DFT results

1. Ga3RuCo2Zr3 (P-62m): r2SCAN absorption of a small sphere in water (400 to 700 nm) 9.5 μm²/μm³, absorption of a small sphere in water (700 to 1350 nm) 4.5 μm²/μm³
2. Rh5Ir6Cu (Immm): r2SCAN absorption of a small sphere in water (400 to 700 nm) 6.8 μm²/μm³, absorption of a small sphere in water (700 to 1350 nm) 1.5 μm²/μm³
3. CuPd14Sc (P4/mmm): r2SCAN absorption of a small sphere in water (400 to 700 nm) 16 μm²/μm³, absorption of a small sphere in water (700 to 1350 nm) 3.4 μm²/μm³
4. InIrCoZr (F-43m): r2SCAN absorption of a small sphere in water (400 to 700 nm) 8.3 μm²/μm³, absorption of a small sphere in water (700 to 1350 nm) 5.7 μm²/μm³
5. SnIn15Mg4 (P4/mmm): r2SCAN absorption of a small sphere in water (400 to 700 nm) 3.5 μm²/μm³, absorption of a small sphere in water (700 to 1350 nm) 0.80 μm²/μm³
6. ZnRh5Sc6 (Immm): r2SCAN absorption of a small sphere in water (400 to 700 nm) 23 μm²/μm³, absorption of a small sphere in water (700 to 1350 nm) 5.6 μm²/μm³
7. AgAuZn (P-6m2): r2SCAN absorption of a small sphere in water (400 to 700 nm) 25 μm²/μm³, absorption of a small sphere in water (700 to 1350 nm) 2.5 μm²/μm³
8. Sc4C2BiSb (P-6m2): r2SCAN absorption of a small sphere in water (400 to 700 nm) 18 μm²/μm³, absorption of a small sphere in water (700 to 1350 nm) 4.6 μm²/μm³
9. Ag5Se2F (Cm): r2SCAN absorption of a small sphere in water (400 to 700 nm) 12 μm²/μm³, absorption of a small sphere in water (700 to 1350 nm) 5.4 μm²/μm³
10. LaRh6SiAs3 (P-6m2): r2SCAN absorption of a small sphere in water (400 to 700 nm) 12 μm²/μm³, absorption of a small sphere in water (700 to 1350 nm) 4.8 μm²/μm³
11. AlPt6Sr2P (R-3m): r2SCAN absorption of a small sphere in water (400 to 700 nm) 16 μm²/μm³, absorption of a small sphere in water (700 to 1350 nm) 5.1 μm²/μm³
12. IrRh2Ni (P4mm): r2SCAN absorption of a small sphere in water (400 to 700 nm) 7.7 μm²/μm³, absorption of a small sphere in water (700 to 1350 nm) 1.6 μm²/μm³